At the r2SCAN+rVV10 level, P4₁2₁2 SiO₂(100) on top of Fm3̄m BaSe(100) shows a shortest interatomic distance across the interface of 2.21 Å.

According to r2SCAN+rVV10, P-3m1 TiSe2(0001) on Fm-3m RbCl(100) has a shortest interatomic distance across the interface of 3.49 Å and an interface dipole of 0.211 eV.

At the r2SCAN+rVV10 level, P2₁/m Ta₂Se₃(101̄) on top of R3m GeTe(112̄0) shows a shortest interatomic distance across the interface of 3.03 Å and an interface dipole of 0.04 eV.

According to r2SCAN+rVV10, Pnnm CuSe₂(101) on top of P4̄m2 InGaSb₂(001) [zincblende (100)] has a shortest interatomic distance across the interface of 2.83 Å and an interface dipole of 0.87 eV.

At the r2SCAN+rVV10 level, Fm3̄m Rh(111) on top of P6₃/mmc BaNiO₃(101̄0) shows a shortest interatomic distance across the interface of 1.98 Å and an interface dipole of 2.56 eV.

At the r2SCAN+rVV10 level, Fm-3m Co(110) on P-4m2 AlInAs2(100) [zincblende (110)] shows a shortest interatomic distance across the interface of 2.44 Å and an interface dipole of 0.0244 eV.

At the r2SCAN+rVV10 level, Im3̄m Nb(110) on top of P4̄m2 Ga₂AsP(100) [zincblende (110)] shows a shortest interatomic distance across the interface of 2.52 Å and an interface dipole of 0.31 eV.

At the r2SCAN+rVV10 level, P6₃/mmc Ti₃Al(202̄1) on top of P4̄m2 AlInAs₂(100) [zincblende (110)] shows a shortest interatomic distance across the interface of 2.50 Å and an interface dipole of -0.20 eV.

At the r2SCAN+rVV10 level, Fm3̄m Ag(100) on top of Pm3̄m K₃OI(100) shows a shortest interatomic distance across the interface of 2.28 Å and an interface dipole of 2.71 eV.

At the r2SCAN+rVV10 level, Cmcm ZrTe₅(010) on top of F4̄3m AlAs(111)A shows a shortest interatomic distance across the interface of 2.60 Å and an interface dipole of -0.363 eV.

According to r2SCAN+rVV10, Pm3̄m TbMg(100) on top of R3̄m TlBiS₂(101̄4) has a shortest interatomic distance across the interface of 2.51 Å.

According to r2SCAN+rVV10, I4mm Pb₂ZrTiO₆(110) [perovskite (100)] on top of P2₁/c ZnAs₂(100) has a shortest interatomic distance across the interface of 1.79 Å.